Calculated properties

crystal & symmetry & system & theory & remark & result \\
\hline
Mg2SnSiP4 & I-4 & Ni on Sn's site & HSE06 & - & E(+1/0) - E_VBM 0.21 eV; E_CBM - E(+1/0) 2.13 eV; E(0/-1) - E_VBM 0.61 eV; E_CBM - E(0/-1) 1.73 eV; E(-1/-2) - E_VBM 1.41 eV; E_CBM - E(-1/-2) 0.93 eV \\
LaV2O6(IO3) & Pbcm & interstitial O & r2SCAN with HSE06 band edges & further charges may be stable & E(+4/+2) - E_VBM 1.02 eV; E_CBM - E(+4/+2) 2.93 eV; E(+2/0) - E_VBM 1.07 eV; E_CBM - E(+2/0) 2.88 eV; E(0/-2) - E_VBM 2.76 eV; E_CBM - E(0/-2) 1.19 eV \\
wurtzite GaN & No. 186 & pair made of indium on the gallium site and arsenic on the nitrogen site & r2SCAN & - & E(+1/0) - E_VBM 0.12 eV \\
In4Se3 & No. 58 & nitrogen on the selenium site, at (x, y, z) = (0.35, 0.1, 0), Wyckoff 4g & r2SCAN+rVV10 with HSE06 band edges & - & E(+1/-1) - E_VBM 0.47 eV; E_CBM - E(+1/-1) 0.12 eV \\
scheelite-type KTcO4 & No. 88 & vacancy on the oxygen sublattice & DD-RSH-CAM & further charges may be stable & E(+2/+1) - E_VBM 2.84 eV; E_CBM - E(+2/+1) 4.27 eV; E(+1/0) - E_VBM 4.24 eV; E_CBM - E(+1/0) 2.88 eV \\
monoclinic ZrO2 & P21/c & Ta on Zr's site next to a vacancy of Zr & HSE06 & the host may rearrange around Ta_Zr–v_Zr(0) & E(0/-3) - E_VBM 1.83 eV; E_CBM - E(0/-3) 3.38 eV \\
glassy O60Sc40 & - & hafnium on the scandium site, mean value for the sites sampled & r2SCAN & the same calculation in HSE06 failed its lab check; a learned potential made the glass & E(+1/0) - E_VBM 3.98 eV; E(0/-1) - E_VBM 4.03 eV; E(+1/-1) - E_VBM 4.01 eV \\
M-type LuTaO4 & C2/c & interstitial Lu & r2SCAN with HSE06 band edges & - & E(-2/-3) - E_VBM 5.35 eV; E_CBM - E(-2/-3) 0.37 eV \\
clinobarylite (BaBe2Si2O7) & - & oxygen self-interstitial & HSE06 & - & E(+2/+1) - E_VBM 0.65 eV; E_CBM - E(+2/+1) 6.99 eV; E(+1/0) - E_VBM 1.02 eV; E_CBM - E(+1/0) 6.62 eV; E(0/-2) - E_VBM 3.48 eV; E_CBM - E(0/-2) 4.15 eV \\
P4ON6 & No. 58 & nitrogen self-interstitial & HSE06 & - & E(+1/0) - E_VBM 1.49 eV; E_CBM - E(+1/0) 4.53 eV; E(0/-1) - E_VBM 3.10 eV; E_CBM - E(0/-1) 2.92 eV \\
CaNb2O4 & No. 57 & vacancy on the oxygen sublattice, 4d position, fractional coordinates 0.49, 0.64, 0.25 & HSE06 & - & E(0/-1) - E_VBM 1.40 eV; E_CBM - E(0/-1) 0.68 eV; E(-1/-2) - E_VBM 2.02 eV; E_CBM - E(-1/-2) 0.05 eV \\
diamond cubic Si & Fd-3m & Au on Si's site next to interstitial vanadium (V, which isn't a vacancy) & HSE06 & - & E(+2/+1) - E_VBM 0.10 eV; E_CBM - E(+2/+1) 1.05 eV; E(+1/0) - E_VBM 0.30 eV; E_CBM - E(+1/0) 0.84 eV; E(0/-1) - E_VBM 0.72 eV; E_CBM - E(0/-1) 0.43 eV \\
Sr6CaHf(BO3)6 & No. 148 & fluorine on the oxygen site, 18f site at (0.01, 0.26, 0.19) & r2SCAN with HSE06 band edges & further charges may be stable & E(+1/-1) - E_VBM 4.92 eV; E_CBM - E(+1/-1) 1.55 eV \\
HgZnS2 & No. 31 & lithium on the zinc site & r2SCAN with HSE06 band edges & - & E(0/-1) - E_VBM 0.03 eV; E_CBM - E(0/-1) 1.46 eV \\
xenotime-type ScAsO4 & - & manganese on the scandium site & HSE06 & - & E(+1/0) - E_VBM 0.80 eV; E_CBM - E(+1/0) 5.20 eV; E(0/-1) - E_VBM 2.18 eV; E_CBM - E(0/-1) 3.82 eV; E(-1/-4) - E_VBM 5.83 eV; E_CBM - E(-1/-4) 0.17 eV \\
monoclinic Ga2O3 & - & pair made of zinc on the gallium site and zinc on the gallium site & r2SCAN & the host may rearrange around Zn_Ga–Zn_Ga(+1) & E(+1/0) - E_VBM -0.01 eV \\
C3H3InO6 & No. 173 & vacancy on the oxygen sublattice, 6c site (0.15, 0.54, 0.93) & HSE06 & - & E(+2/0) - E_VBM 2.51 eV; E_CBM - E(+2/0) 4.29 eV \\
hexagonal BN & - & vacancy on the nitrogen sublattice & PBE0 & - & E(+1/0) - E_VBM 3.73 eV; E(0/-1) - E_VBM 4.66 eV \\
Hg2GeO4 & No. 70 & aluminum on the germanium site & r2SCAN+rVV10 with HSE06 band edges & further charges may be stable & E(0/-1) - E_VBM 0.75 eV; E_CBM - E(0/-1) 1.54 eV \\
cubic GaAs & - & pair made of a vacancy on the arsenic sublattice and magnesium on the gallium site & HSE06 & - & E(+2/0) - E_VBM 0.17 eV; E_CBM - E(+2/0) 1.18 eV; E(0/-1) - E_VBM 1.04 eV; E_CBM - E(0/-1) 0.31 eV; E(-1/-2) - E_VBM 1.06 eV; E_CBM - E(-1/-2) 0.29 eV \\
SrZnAsF & P4/nmm & Sr vacancy & r2SCAN with HSE06 band edges & - & E(0/-1) - E_VBM 0.04 eV; E_CBM - E(0/-1) 1.46 eV; E(-1/-2) - E_VBM 0.16 eV; E_CBM - E(-1/-2) 1.34 eV \\
Al2Sn(BO3)2F2 & No. 141 & chlorine on the oxygen site, site multiplicity 32, Wyckoff letter i, coordinates 0.1, 0.13, 0.72 & DD-RSH-CAM & further charges may be stable & E(+1/0) - E_VBM 4.92 eV; E_CBM - E(+1/0) 2.46 eV; E(0/-1) - E_VBM 5.25 eV; E_CBM - E(0/-1) 2.12 eV \\
post-titanite CaGe2O5 & - & germanium self-interstitial & DD-RSH-CAM & further charges may be stable & E(+4/+2) - E_VBM 3.99 eV; E_CBM - E(+4/+2) 2.45 eV; E(+2/0) - E_VBM 4.42 eV; E_CBM - E(+2/0) 2.01 eV \\
CuInW2O8 & C2/c & O vacancy, site 8f at 0.13 0.32 0.1 & HSE06 & further charges may be stable & E(+2/0) - E_VBM 0.42 eV; E_CBM - E(+2/0) 1.27 eV \\